Simulation summary

With HSE06 with spin–orbit coupling, we obtain for electrons in Cd3ZnTe4 (space group P-43m) a Seebeck coefficient at 600 K and a carrier concentration of 1e+18 cm⁻³ of -298 μV K⁻¹ and a Seebeck coefficient at 600 K and a carrier concentration of 1e+19 cm⁻³ of -127 μV K⁻¹.
Calculations on conduction electrons in orthorhombic yttrium tungstate (space group Pbcn) with DFT-HSE06 yield a Seebeck coefficient at 600 K and a carrier concentration of 1e+18 cm⁻³ of -671 μV K⁻¹, a Seebeck coefficient at 600 K and a carrier concentration of 1e+19 cm⁻³ of -473 μV K⁻¹, a Seebeck coefficient at 600 K and a carrier concentration of 1e+20 cm⁻³ of -276 μV K⁻¹ and a Seebeck coefficient at 600 K and a carrier concentration of 1e+21 cm⁻³ of -91 μV K⁻¹.
With r2SCAN with spin–orbit coupling, we obtain for conduction electrons in cubic indium(III) arsenide (space group F4̄3m) (remark: The undoped crystal's own electrons and holes change the coefficient by 10 μV/K or more up to 10¹⁸ per cm³ at 600 K and up to 10¹⁸ at 900 K, and the second set's often at heavier doping and lower temperature too. Those values hang on the gap, and on giving electrons and holes the same relaxation time. r2SCAN usually makes a gap too narrow. HSE06 gives these bands a gap of 0.32 eV) a Seebeck coefficient at 600 K and a carrier concentration of 1e+18 cm⁻³ of -90 μV K⁻¹ and a Seebeck coefficient at 600 K and a carrier concentration of 1e+19 cm⁻³ of -65 μV K⁻¹.
Calculations on hole transport in ZnAl₂Se₂S₂ (space group C2) with HSE06 with spin–orbit coupling yield a Seebeck coefficient at 600 K and a carrier concentration of 1e+18 cm⁻³ of 718 μV K⁻¹, a Seebeck coefficient at 600 K and a carrier concentration of 1e+19 cm⁻³ of 520 μV K⁻¹, a Seebeck coefficient at 600 K and a carrier concentration of 1e+20 cm⁻³ of 323 μV K⁻¹ and a Seebeck coefficient at 600 K and a carrier concentration of 1e+21 cm⁻³ of 131 μV K⁻¹.
With HSE06 with spin–orbit coupling, we obtain for conduction electrons in SrCaZnSb₂ (space group Cmc2₁) a Seebeck coefficient at 600 K and a carrier concentration of 1e+18 cm⁻³ of -390 μV K⁻¹, a Seebeck coefficient at 600 K and a carrier concentration of 1e+19 cm⁻³ of -269 μV K⁻¹ and a Seebeck coefficient at 600 K and a carrier concentration of 1e+20 cm⁻³ of -104 μV K⁻¹.
With HSE06 with spin–orbit coupling, we obtain for electrons in luzonite Ga3AlAs4 (space group P-43m) a Seebeck coefficient at 600 K and a carrier concentration of 1e+18 cm⁻³ of -407 μV K⁻¹, a Seebeck coefficient at 600 K and a carrier concentration of 1e+19 cm⁻³ of -246 μV K⁻¹ and a Seebeck coefficient at 600 K and a carrier concentration of 1e+20 cm⁻³ of -132 μV K⁻¹.
With HSE06 with spin–orbit coupling, we obtain for holes in Cu2HgSiTe2S2 (space group C2) a Seebeck coefficient at 600 K and a carrier concentration of 1e+18 cm⁻³ of 522 μV K⁻¹, a Seebeck coefficient at 600 K and a carrier concentration of 1e+19 cm⁻³ of 330 μV K⁻¹, a Seebeck coefficient at 600 K and a carrier concentration of 1e+20 cm⁻³ of 180 μV K⁻¹ and a Seebeck coefficient at 600 K and a carrier concentration of 1e+21 cm⁻³ of 108 μV K⁻¹.
With HSE06 with spin–orbit coupling, we obtain for conduction electrons in Ag₂HfF₆ (space group P6̄2m) a Seebeck coefficient at 600 K and a carrier concentration of 1e+18 cm⁻³ of -507 μV K⁻¹, a Seebeck coefficient at 600 K and a carrier concentration of 1e+19 cm⁻³ of -311 μV K⁻¹ and a Seebeck coefficient at 600 K and a carrier concentration of 1e+20 cm⁻³ of -134 μV K⁻¹.
Calculations on conduction electrons in copper tantalum telluride (Cu₃TaTe₄) (space group P4̄3m) with r2SCAN with spin–orbit coupling (remark: The undoped crystal's own electrons and holes change the coefficient by 10 μV/K or more up to 10¹⁸ per cm³ at 900 K, and the second set's often at heavier doping and lower temperature too. Those values hang on the gap, and on giving electrons and holes the same relaxation time. r2SCAN usually makes a gap too narrow. HSE06 gives these bands a gap of 1.58 eV) yield a Seebeck coefficient at 600 K and a carrier concentration of 1e+18 cm⁻³ of -693 μV K⁻¹, a Seebeck coefficient at 600 K and a carrier concentration of 1e+19 cm⁻³ of -495 μV K⁻¹, a Seebeck coefficient at 600 K and a carrier concentration of 1e+20 cm⁻³ of -298 μV K⁻¹ and a Seebeck coefficient at 600 K and a carrier concentration of 1e+21 cm⁻³ of -112 μV K⁻¹.
Calculations on hole transport in TmBi₂O₄I (space group P4/mmm) with DFT-HSE06 yield a Seebeck coefficient at 600 K and a carrier concentration of 1e+18 cm⁻³ of 665 μV K⁻¹, a Seebeck coefficient at 600 K and a carrier concentration of 1e+19 cm⁻³ of 467 μV K⁻¹, a Seebeck coefficient at 600 K and a carrier concentration of 1e+20 cm⁻³ of 270 μV K⁻¹ and a Seebeck coefficient at 600 K and a carrier concentration of 1e+21 cm⁻³ of 97 μV K⁻¹.
With r2SCAN with spin–orbit coupling, we obtain for electrons in AgAuS (space group P21/m) (remark: The undoped crystal's own electrons and holes change the coefficient by 10 μV/K or more up to 10¹⁸ per cm³ at 600 K and up to 10¹⁹ at 900 K, and the second set's often at heavier doping and lower temperature too. Those values hang on the gap, and on giving electrons and holes the same relaxation time. r2SCAN usually makes a gap too narrow. HSE06 gives these bands a gap of 0.75 eV) a Seebeck coefficient at 600 K and a carrier concentration of 1e+18 cm⁻³ of -299 μV K⁻¹, a Seebeck coefficient at 600 K and a carrier concentration of 1e+19 cm⁻³ of -190 μV K⁻¹ and a Seebeck coefficient at 600 K and a carrier concentration of 1e+20 cm⁻³ of -66 μV K⁻¹.
Calculations on conduction electrons in PdP₂O₆ (space group Pmna) with HSE06 with spin–orbit coupling (remark: The electrons are so heavy that they may hop rather than move in bands, which the calculation assumes) yield a Seebeck coefficient at 600 K and a carrier concentration of 1e+18 cm⁻³ of -784 μV K⁻¹, a Seebeck coefficient at 600 K and a carrier concentration of 1e+19 cm⁻³ of -586 μV K⁻¹, a Seebeck coefficient at 600 K and a carrier concentration of 1e+20 cm⁻³ of -387 μV K⁻¹ and a Seebeck coefficient at 600 K and a carrier concentration of 1e+21 cm⁻³ of -189 μV K⁻¹.